Simulation summary

With MACE-MPA-0 (machine-learned potential), we obtain for ZrHfAg$_{2}$Y$_{2}$S$_{8}$ [C2/m] a shear modulus (Hill average) of 22.73 GPa, a Young's modulus (Hill average) of 60.49 GPa, a Poisson's ratio (Hill average) of 0.331, a longitudinal speed of sound in a polycrystal of 4.446 km/s, a transverse speed of sound in a polycrystal of 2.236 km/s and an elastic Debye temperature of 258.8 K.

Calculations on MoCr$_{4}$Hf$_{2}$Ta [Pmmm] (on the lattice of TaNb2Cr4Mo) with MACE-MPA-0 (machine-learned potential) yield a shear modulus (Hill average) of 68.34 GPa, a Young's modulus (Hill average) of 184.4 GPa, a Poisson's ratio (Hill average) of 0.349, a longitudinal speed of sound in a polycrystal of 4.992 km/s, a transverse speed of sound in a polycrystal of 2.403 km/s and an elastic Debye temperature of 327.9 K.

With PET-MAD-S 1.6+D3(BJ) (machine-learned potential), we obtain for AlZn$_{2}$RbS$_{4}$ [I-42m] a shear modulus (Hill average) of 15.95 GPa, a Young's modulus (Hill average) of 43.30 GPa, an elastic constant C11 of 88.91 GPa, an elastic constant C12 of 67.05 GPa, an elastic constant C13 of 43.47 GPa and an elastic constant C33 of 42.61 GPa.

With SevenNet-l3i5 (machine-learned potential), we obtain for InCu$_{3}$Au$_{2}$ [P-6m2] a shear modulus (Hill average) of 11.76 GPa, a Young's modulus (Hill average) of 34.08 GPa, an elastic constant C11 of 125.8 GPa, an elastic constant C12 of 113.9 GPa, an elastic constant C13 of 95.30 GPa and an elastic constant C33 of 150.6 GPa.

Calculations on Sn$_{4}$Cu$_{2}$VZr [P4mm] with PET-OMat-S (machine-learned potential) yield a shear modulus (Hill average) of 33.39 GPa, a Young's modulus (Hill average) of 88.72 GPa, an elastic constant C11 of 134.6 GPa, an elastic constant C12 of 67.76 GPa, an elastic constant C13 of 60.58 GPa and an elastic constant C33 of 130.2 GPa.

Calculations on LiRhCa$_{2}$N [P4/mmm] with PET-OMat-S (machine-learned potential) yield a shear modulus (Hill average) of 36.23 GPa, a Young's modulus (Hill average) of 90.81 GPa, an elastic constant C11 of 102.4 GPa, an elastic constant C12 of 9.82 GPa, an elastic constant C13 of 36.06 GPa and an elastic constant C33 of 245.9 GPa.

Calculations on Ge$_{2}$TeS$_{3}$ [C2] with DFT (PBEsol) yield a shear modulus (Hill average) of 11.74 GPa, a Young's modulus (Hill average) of 29.22 GPa, a highest zone-centre vibration of the computed cell of 379.6 cm⁻¹, an energy of mixing from GeS2 and GeTe2 in the I-42d structure of 14.66 meV/atom, a Poisson's ratio (Hill average) of 0.245 and a longitudinal speed of sound in a polycrystal of 2.987 km/s.

With PET-OMAD-S (machine-learned potential), we obtain for ZnHgTe$_{2}$ [P6$_{3}$mc] a shear modulus (Hill average) of 14.93 GPa, a Young's modulus (Hill average) of 40.21 GPa, an elastic constant C11 of 62.93 GPa, an elastic constant C12 of 35.76 GPa, an elastic constant C13 of 30.45 GPa and an elastic constant C33 of 73.48 GPa.

Calculations on Al$_{3}$CuY$_{2}$ [Cm] with MACE-MPA-0 (machine-learned potential) yield a shear modulus (Hill average) of 44.68 GPa, a Young's modulus (Hill average) of 110.8 GPa, a Poisson's ratio (Hill average) of 0.240, a longitudinal speed of sound in a polycrystal of 5.470 km/s, a transverse speed of sound in a polycrystal of 3.200 km/s and an elastic Debye temperature of 386.4 K.

With PET-OMat-S+D3(BJ) (machine-learned potential), we obtain for Cd4S3Te [Pm] a shear modulus (Hill average) of 14.03 GPa, a Young's modulus (Hill average) of 38.65 GPa, a highest zone-centre vibration of the computed cell of 283.5 cm⁻¹, a Poisson's ratio (Hill average) of 0.378, a longitudinal speed of sound in a polycrystal of 3.739 km/s and a transverse speed of sound in a polycrystal of 1.657 km/s.

With DFT (PBEsol), we obtain for AlAu$_{2}$AsS$_{4}$ [P1] a shear modulus (Hill average) of 9.33 GPa, a Young's modulus (Hill average) of 24.32 GPa, a highest zone-centre vibration of the computed cell of 469.4 cm⁻¹, a Poisson's ratio (Hill average) of 0.304, a longitudinal speed of sound in a polycrystal of 2.429 km/s and a transverse speed of sound in a polycrystal of 1.290 km/s.

With rVV10, we obtain for C$_{12}$H$_{10}$Cl$_{2}$CdN$_{2}$O$_{4}$ [P-1] a shear modulus (Hill average) of 7.07 GPa, a Young's modulus (Hill average) of 18.95 GPa and a Poisson's ratio (Hill average) of 0.340.

With MACE-MPA-0 (machine-learned potential), we obtain for Cd2HgZnSe3S [Pmm2] a shear modulus (Hill average) of 15.27 GPa, a Young's modulus (Hill average) of 41.04 GPa, a highest zone-centre vibration of the computed cell of 240.9 cm⁻¹, an energy of mixing from Cd2HgZnSe4 and Cd2HgZnS4 in the Pmm2 structure of 4.820 meV/atom, a Poisson's ratio (Hill average) of 0.344 and a longitudinal speed of sound in a polycrystal of 3.345 km/s.

With SevenNet-l3i5 (machine-learned potential), we obtain for TaZrYO$_{6}$ [P-31c] a shear modulus (Hill average) of 69.36 GPa, a Young's modulus (Hill average) of 179.4 GPa, an elastic constant C11 of 292.4 GPa, an elastic constant C12 of 138.9 GPa, an elastic constant C13 of 95.88 GPa and an elastic constant C33 of 151.8 GPa.

With DFT (PBEsol), we obtain for AlInPSb [Pm] a shear modulus (Hill average) of 29.77 GPa, a Young's modulus (Hill average) of 76.53 GPa, a highest zone-centre vibration of the computed cell of 380.1 cm⁻¹, a Poisson's ratio (Hill average) of 0.285, a Vickers hardness (empirical estimate) of 4.495 GPa and a longitudinal speed of sound in a polycrystal of 4.672 km/s.

With MACE-MPA-0 (machine-learned potential), we obtain for NiPt$_{2}$Mg [Cmmm] a shear modulus (Hill average) of 71.23 GPa, a Young's modulus (Hill average) of 186.1 GPa, a Poisson's ratio (Hill average) of 0.306, a longitudinal speed of sound in a polycrystal of 4.328 km/s, a transverse speed of sound in a polycrystal of 2.286 km/s and an elastic Debye temperature of 312.7 K.

Calculations on Ag$_{3}$Cu$_{2}$Mn$_{3}$ [Immm] with PET-OMat-S (machine-learned potential) yield a shear modulus (Hill average) of 36.56 GPa, a Young's modulus (Hill average) of 97.74 GPa, a Poisson's ratio (Hill average) of 0.337, a longitudinal speed of sound in a polycrystal of 4.208 km/s, a transverse speed of sound in a polycrystal of 2.088 km/s and an elastic Debye temperature of 281.4 K.

Calculations on ZnHg$_{2}$CdSTe$_{3}$ [Amm2] with PET-OMat-S (machine-learned potential) yield a shear modulus (Hill average) of 13.67 GPa, a Young's modulus (Hill average) of 36.58 GPa, a highest zone-centre vibration of the computed cell of 201.0 cm⁻¹, an energy of mixing from Cd3ZnSTe3 and Hg3ZnSTe3 in the Amm2 structure of 9.327 meV/atom, a Poisson's ratio (Hill average) of 0.338 and a longitudinal speed of sound in a polycrystal of 2.956 km/s.

Calculations on zinc-blende ZnS [F-43m] with PET-MAD-S 1.6 (machine-learned potential) yield a shear modulus (Hill average) of 34.37 GPa, a Young's modulus (Hill average) of 89.44 GPa, an elastic constant C11 of 102.8 GPa, an elastic constant C12 of 61.05 GPa, an elastic constant C44 of 47.97 GPa and a Poisson's ratio (Hill average) of 0.301. As measured, it has a shear modulus of 31.2 GPa (β), a Young's modulus of 74 GPa (polycrystal, standard CVD), a C11 of 101.1 GPa (cubic), a C12 of 64.8 GPa (cubic (-43m), single crystal), a C44 of 44.83 GPa (cubic, single crystal, 300 K, ultrasonic) and a Poisson's ratio of 0.29 (sphalerite, CVD material).

With DFT (PBEsol), we obtain for ZnCd$_{2}$Mg$_{2}$Te$_{5}$ [I-4m2] a shear modulus (Hill average) of 14.13 GPa, a Young's modulus (Hill average) of 37.97 GPa, an elastic constant C11 of 63.59 GPa and an elastic constant C12 of 23.03 GPa.

With MACE-MPA-0 (machine-learned potential), we obtain for In$_{5}$ScCu$_{2}$P$_{4}$S$_{4}$ [I-42m] a shear modulus (Hill average) of 20.44 GPa, a Young's modulus (Hill average) of 55.07 GPa, an elastic constant C11 of 77.44 GPa, an elastic constant C12 of 53.41 GPa, an elastic constant C13 of 51.00 GPa and an elastic constant C33 of 75.41 GPa.

Calculations on CaFeBiHfO6 [R3] with MACE-MPA-0 (machine-learned potential) (remark: not the ground state) yield a shear modulus (Hill average) of 46.51 GPa, a Young's modulus (Hill average) of 125.0 GPa, an elastic constant C11 of 223.6 GPa, an elastic constant C12 of 120.9 GPa, an elastic constant C13 of 93.20 GPa and an elastic constant C33 of 161.3 GPa.

With MACE-MPA-0 (machine-learned potential), we obtain for Sn$_{2}$MgPbS$_{4}$ [Cmmm] (on the lattice of PbMgSn2Se4) a shear modulus (Hill average) of 17.05 GPa, a Young's modulus (Hill average) of 43.23 GPa, a Poisson's ratio (Hill average) of 0.268, a longitudinal speed of sound in a polycrystal of 3.400 km/s, a transverse speed of sound in a polycrystal of 1.913 km/s and an elastic Debye temperature of 212.3 K.

Calculations on Al$_{2}$Ga$_{4}$BAs$_{7}$ [R3m] with PET-OMAD-S (machine-learned potential) yield a shear modulus (Hill average) of 39.25 GPa, a Young's modulus (Hill average) of 99.28 GPa, an elastic constant C11 of 125.3 GPa, an elastic constant C12 of 44.21 GPa, an elastic constant C13 of 36.34 GPa and an elastic constant C33 of 149.3 GPa.

Calculations on CuInTe2 [I-42d] with r2SCAN meta-GGA yield a shear modulus (Hill average) of 21.88 GPa, a Young's modulus (Hill average) of 57.15 GPa, an elastic constant C11 of 67.50 GPa, an elastic constant C12 of 40.47 GPa and an elastic constant C13 of 39.75 GPa. In the lab, it shows a Young's modulus of 64 GPa (chalcopyrite, ultrasound).

With PET-OMAD-S (machine-learned potential), we obtain for cotunnite (PbCl2) [Pnma] a shear modulus (Hill average) of 9.42 GPa, a Young's modulus (Hill average) of 25.13 GPa, a Poisson's ratio (Hill average) of 0.334, a longitudinal speed of sound in a polycrystal of 2.511 km/s, a transverse speed of sound in a polycrystal of 1.252 km/s and an elastic Debye temperature of 141.9 K. In the lab, PbCl2 (Pnma) shows a shear modulus of 10.24 GPa (orthorhombic, 298 K, Hill average of single-crystal constants, Brillouin scattering elastic constants), a Poisson's ratio of 0.342 (orthorhombic, single crystal, 298 K, isotropic Hill average from single-crystal elastic constants, Brillouin scattering), a longitudinal speed of sound of 2.698 km/s (orthorhombic, 298 K, isotropic Hill average from single-crystal constants, Brillouin scattering elastic constants), a transverse speed of sound of 1.323 km/s (orthorhombic, single crystal, 298 K, isotropic Hill average from single-crystal elastic constants, Brillouin scattering) and a Debye temperature of 148.7 K (orthorhombic, single crystal, 298 K, from elastic constants, isotropic Hill average from single-crystal elastic constants, Brillouin scattering).

Calculations on PbCs$_{2}$Sb$_{2}$ [Ibam] with DFT (PBEsol) yield a shear modulus (Hill average) of 3.81 GPa, a Young's modulus (Hill average) of 10.45 GPa, a highest zone-centre vibration of the computed cell of 148.3 cm⁻¹, a Poisson's ratio (Hill average) of 0.370, a longitudinal speed of sound in a polycrystal of 1.913 km/s and a transverse speed of sound in a polycrystal of 0.870 km/s.

With PET-OMat-S+D3(BJ) (machine-learned potential), we obtain for Al$_{2}$In$_{3}$P$_{3}$As$_{2}$ [R3m] a shear modulus (Hill average) of 33.41 GPa, a Young's modulus (Hill average) of 86.04 GPa, an elastic constant C11 of 117.3 GPa, an elastic constant C12 of 45.06 GPa, an elastic constant C13 of 37.58 GPa and an elastic constant C33 of 132.8 GPa.

Calculations on AlMo5 [Cmmm] with SevenNet-l3i5 (machine-learned potential) yield a shear modulus (Hill average) of 57.07 GPa, a Young's modulus (Hill average) of 158.7 GPa, a Poisson's ratio (Hill average) of 0.390, a longitudinal speed of sound in a polycrystal of 5.958 km/s, a transverse speed of sound in a polycrystal of 2.526 km/s and an elastic Debye temperature of 339.7 K.

With GFN1-xTB (tight binding), we obtain for gallium monophosphide [Pa-3] a shear modulus (Hill average) of 39.74 GPa, a Young's modulus (Hill average) of 98.71 GPa, an elastic constant C11 of 120.0 GPa, an elastic constant C12 of 35.71 GPa, an elastic constant C44 of 38.22 GPa and a Poisson's ratio (Hill average) of 0.242. Measurements on GaP (F-43m) find a shear modulus of 56 GPa (polycrystal, 298 K), a Young's modulus of 142 GPa and a Poisson's ratio of 0.31 (single crystal).

Calculations on GaIn$_{3}$N$_{3}$Sb [Pmm2] with MACE-MPA-0 (machine-learned potential) yield a shear modulus (Hill average) of 31.82 GPa, a Young's modulus (Hill average) of 84.84 GPa, a Poisson's ratio (Hill average) of 0.333, a longitudinal speed of sound in a polycrystal of 4.374 km/s, a transverse speed of sound in a polycrystal of 2.188 km/s and an elastic Debye temperature of 278.6 K.

With DFT (PBEsol), we obtain for FeRhMnHf [F-43m] (remark: doubtful: the cell is unstable against strain in DFT) a shear modulus (Hill average) of 73.63 GPa, a Young's modulus (Hill average) of 196.0 GPa, an elastic constant C11 of 273.4 GPa, an elastic constant C12 of 153.4 GPa, an elastic constant C44 of 84.45 GPa and a Poisson's ratio (Hill average) of 0.331.